First-principles data

Calculations on LaSc₂Pd₂ (I4/mmm) with r²SCAN yield a quadrupole coupling size (Sc) of 7.02 MHz, a highest NQR line (Sc) of 1.51 MHz, a field gradient Vzz (Pd) of -7.91 ×10²¹ V/m², a field gradient's asymmetry (Pd) of 0.00, a quadrupole coupling size (Pd) of 126 MHz and a highest NQR line (Pd) of 37.9 MHz.

With r²SCAN, we obtain for PdPt₄Cu₄ (I4/mmm) a quadrupole coupling size (Cu) of 4.60 MHz and a highest NQR line (Cu) of 2.60 MHz.